First-principles data

HSE06 gives C26H18N6O12 (space group No. 2) a computed band gap of 2.96 eV.
HSE06 predicts that GaSn2Sb (space group No. 122) has a computed band gap of 0.00 eV.
HSE06 predicts that a random mixed crystal of ZnSn0.5Si0.5As2 (space group No. 122) has a computed band gap of 1.33 eV.
GW (G0W0@r²SCAN) gives Ruddlesden-Popper Ba4Zr3S10 (space group No. 139) a computed band gap of 1.51 eV.
HSE06 predicts that LiRuTeO6 (space group P42nm) has a computed band gap of 1.81 eV.
r2SCAN predicts that Ni9Ge2As (space group No. 123) has a computed band gap of 0.00 eV.
HSE06 gives Rb3Ba2RuO6 (space group No. 12) a computed band gap of 2.91 eV.
r2SCAN predicts that ordered In0.5Al0.5N (space group No. 122) (-1.5% uniaxial deformation along [001], cell otherwise fixed) has a computed band gap of 1.88 eV. In the lab, In0.5Al0.5N (alloy, wurtzite, P63mc) shows an optical gap of 2.56 eV (film, sputtered on sapphire, degenerate n-type 10^20-10^21 cm-3, Burstein-Moss shifted).
r2SCAN gives ZnTiN2 (space group I-42d) a computed band gap of 1.99 eV.
rVV10 gives Ti2SSe3 (space group Pm) (+3% uniaxial strain along [100], other dimensions held) a computed band gap of 0.00 eV.
LDA predicts that Y3O (space group No. 182) (in the unit cell of Sc3O) has a computed band gap of 0.00 eV.
HSE06 predicts that Ag4Ir3BS8O32 (space group No. 12) has a computed band gap of 3.74 eV.
r2SCAN predicts that ZrRhAl (space group No. 189) has a computed band gap of 0.00 eV.
BLYP gives NiPt2PdSi4 (space group No. 6) a computed band gap of 0.00 eV.
DD-RSH-CAM gives tetrafluorobenzene (space group No. 14) (2 GPa) a computed band gap of 6.92 eV.
HSE06 predicts that ScNb(PO4)2(SO4) (space group No. 9) has a computed band gap of 4.15 eV.
HSE06 gives wadeite-type K2HfSi3O9 a computed band gap of 6.66 eV.
HSE06 gives AgBePO4 (space group No. 82) a computed band gap of 4.55 eV.
r²SCAN0 predicts that Ba2Mg(BO3)2 (space group R-3m) has a computed band gap of 7.90 eV.
PBE0@PBE gives monoclinic gallia a computed band gap of 4.72 eV. When it is measured, the band gap is 4.9 eV (bulk).
r²SCANh gives cesium hexaiodostannate(IV) (space group No. 225) a computed band gap of 1.03 eV.
HSE06 predicts that FeAs4 (space group No. 20) has a computed band gap of 1.50 eV.
HSE06 predicts that Rb3NbO4 (space group No. 139) has a computed band gap of 1.04 eV.
HSE06 predicts that SrThN2 (space group No. 166) has a computed band gap of 1.90 eV.
BEEF-vdW predicts that the (010) surface of NiCu2Sn4 (space group C2/m) (10.3 Å film) has a computed band gap of 0.00 eV.
B3LYP gives ordered Sr0.75Ca0.25O (space group No. 65) a computed band gap of 5.18 eV.
HSE06 predicts that Be3CoSe4 (space group No. 121) has a computed band gap of 2.77 eV.
HSE06+D3(BJ) predicts that In2AlGaSe6 (space group R3m) (2 + 2 superlattice) (remark: doubtful: differences from other cells or methods may come from unequal k-meshes, smearings or other settings) has a computed band gap of 1.41 eV.
HSE06 gives C2H4N2O2 (space group P21/c) a computed band gap of 3.21 eV.
r²SCAN+rVV10 gives SrPbSe2 (space group P4/mmm) a computed band gap of 1.10 eV.
r2SCAN gives Ba3CaNp2O9 (space group No. 12) a computed band gap of 1.02 eV.
GFN1-xTB (tight binding) gives SnSi4Ge4C (space group No. 1) a computed band gap of 0.00 eV.